Calculated properties

| Compound | Space group | Case | Method | Remark | Result |
|---|---|---|---|---|---|
| InSb$_2$Te | P4/mmm | (110) slab | r²SCAN+rVV10 | - | γ$_{surf}$ 0.40 J m⁻² |
| L11 PtCu | R-3m | - | DFT (r2SCAN) | - | ħω_p 7.2 eV; root-mean-square Fermi velocity 0.85 ×10⁶ m/s; total DOS at the Fermi level (both spins) 0.37 per eV per atom; EPC constant λ 0.16; transport electron-phonon coupling constant 0.16; energy below which phonons contribute 50% of the transport coupling constant λ$_{tr}$ 16 meV |
| Bi3O2(PO4)2 | P-1 | - | DFT (r2SCAN) | - | occupation n_2p per O atom 5.0; band center ε_2p − E$_F$ of occupied O states -2.67 eV |
| amorphous Al87Hf13 oxide | - | - | DFT (r2SCAN) | a learned potential made the glass | static dielectric constant 9.719 |
| USiO4 | I41/amd | - | r²SCAN+U | - | mean Bader effective charge Q$_B$ of U 2.75 e; mean Bader effective charge Q$_B$ of Si 3.31 e; mean Bader effective charge Q$_B$ of O -1.52 e |
| NpHfSe$_4$ | Imma | - | r²SCAN+rVV10 | - | electron effective mass m* 6.80 m₀ |
| C$_{18}$H$_{10}$N$_2$O | P$\bar{1}$ | - | r²SCAN+rVV10 | - | V$_{zz}$(O) 15.1 ×10²¹ V/m²; EFG asymmetry (O) 0.18; magnitude of e²qQ/h at the O site 9.36 MHz; highest NQR transition frequency for O 2.79 MHz |
| Ti$_4$ZnSi$_7$ | I$\bar{4}$m2 | - | DFT (r2SCAN) | - | unscreened Drude plasma energy 2.70 eV; minimum unscreened plasma energy over polarizations 1.71 eV; lowest plasmon energy 18.81 eV; α$_s$ (opaque sample) 46 %; VLT (10 nm film) 19 %; width of the photon-energy range with hyperbolic dispersion 0.00 eV |